Compound & Space group & Theory & Remark & ΔE$_{f}$ [eV/atom] \\
\hline
Mg3B2N4 & I-4 & r²SCAN & - & -1.06 \\
Ge$_{4}$Mo$_{9}$W$_{3}$ & Pm, monoclinic & r²SCAN & - & -0.08 \\
Ir4Co6NiPtAl4 & Fmmm & SOGGA & doubtful: it includes the strain energy of another functional's geometry & -0.30 \\
BaF$_{5}$Lu & C2/c, monoclinic & r²SCAN & - & -4.34 \\
CaLaS$_{2}$ & R$\bar{3}$m, rhombohedral & PET-OMat-S (machine-learned potential) & - & -2.11 \\
AgAlSe$_{4}$Si & I$\bar{4}$, tetragonal & vdW-DF3-opt1 & - & -0.52 \\
O$_{12}$Pu$_{3}$Rb$_{4}$Y & Immm, orthorhombic & r2SCAN+U & - & -2.72 \\
AuFHgSe & P2$_{1}$/m, monoclinic & r²SCAN & - & -0.66 \\
C$_{16}$H$_{12}$N$_{2}$O$_{5}$Zn & P2$_{1}$, monoclinic & r2SCAN+rVV10 & - & -0.33 \\
In$_{5}$NaPt & P4/mmm, tetragonal & r²SCAN & - & -0.34 \\
AsCa$_{2}$Pd$_{3}$ & R$\bar{3}$m, rhombohedral & PET-OMat-S (machine-learned potential) & - & -0.77 \\
Bi$_{3}$Cd$_{3}$Ga$_{3}$S$_{2}$Se & Cm, monoclinic & SevenNet-0 (machine-learned potential) & - & -0.29 \\